[PBEsol] AsLiSr (P4/nmm): volume of the unit cell (Z = 2) = 136.1 Å³
[LDA] marcasite-type RuTe2: unit cell volume = 134.4 Å³, number of atoms in the cell = 6
[PBEsol] Si2Ti (Cmmm): conventional cell volume (Z = 4) = 172.0 Å³
[MEAM (force field)] CoFe2Mn (Imm2): unit-cell volume = 93.68 Å³, number of atoms in the cell = 8, volume per atom = 11.71 Å³
[rVV10] HfPt2Se4Te2 (P-3m1): cell volume = 225.8 Å³, number of atoms in the cell = 9, volume per atom = 25.09 Å³
[HSE06] Fr2NaAlCl6 (Fm-3m): cell volume = 1146 Å³, number of atoms in the cell = 40
[r2SCAN] LiNa5O3 (P-3m1): unit cell volume (Z = 2) = 233.6 Å³
[r2SCAN] BMg2O5Rh (Pbam): unit cell volume = 347.0 Å³, number of atoms in the cell = 36
[OFR2] Ba2Zn (I4/mmm): volume of the conventional unit cell = 248.2 Å³, number of formula units Z = 2
[r2SCAN+D4] S3Sb3Se (P-1): cell volume V (14 atoms) = 393.5 Å³, volume per atom = 28.11 Å³
[PBE] TaP (I41md): unit-cell volume = 127.0 Å³, number of formula units Z = 4, volume per atom = 15.88 Å³
[r2SCAN+D3(BJ)] CsCl-type CdO: volume of the conventional unit cell = 24.06 Å³, number of formula units Z = 1